r2SCAN gives distrontium diborate in P2<sub>1</sub>/c, no. 14 a bulk modulus B<sub>0</sub> of 78 GPa.